BaMgPt2Zn in No. 119 was studied in r²SCAN, where its density of states at the Fermi energy equals 0.33 per eV per atom.

Within r2SCAN+rVV10, AuSb4Te7 in No. 164 is found to have a density of states at the Fermi energy of 0.29 per eV per atom.

Hg3NbF6 in No. 162 was studied in r2SCAN+rVV10, where its density of states at the Fermi energy equals 0.082 per eV per atom.

Within r²SCAN, Y2Au3In5 in Cmc21 is found to have a density of states at the Fermi energy of 0.28 per eV per atom.

Within r2SCAN+rVV10, Y4SiTe3 in No. 13 is found to have a density of states at the Fermi energy of 0.36 per eV per atom.

Within r²SCAN, Fe3Zn4 in No. 176 is found to have a density of states at the Fermi energy of 0.35 per eV per atom.

Within r²SCAN, ZrAu4Al3 in No. 166 is found to have a density of states at the Fermi energy of 0.31 per eV per atom.

Within r²SCAN, Fe4Ga in No. 87 is found to have a density of states at the Fermi energy of 0.62 per eV per atom.

Within r²SCAN, CaMn4S8 in R-3m is found to have a density of states at the Fermi energy of 0.31 per eV per atom.

CdPd2PtO6 in No. 65 was studied in r²SCAN, where its density of states at the Fermi energy equals 0.12 per eV per atom.

Within r²SCAN, Pt2RhAl in Cmmm is found to have a density of states at the Fermi energy of 0.65 per eV per atom.

La8Ru2Rh3 in No. 12 was studied in r²SCAN, where its density of states at the Fermi energy equals 0.59 per eV per atom.

Cr4RuIr3 in I4/mmm was studied in r²SCAN, where its density of states at the Fermi energy equals 1.23 per eV per atom.

ZrPdAl2 in No. 123 was studied in r²SCAN, where its density of states at the Fermi energy equals 0.31 per eV per atom.

Within r²SCAN, Y2Ir3Ge4 in No. 64 is found to have a density of states at the Fermi energy of 0.36 per eV per atom.

RbBa2OsO6 in No. 14 was studied in r²SCAN, where its density of states at the Fermi energy equals 0.22 per eV per atom.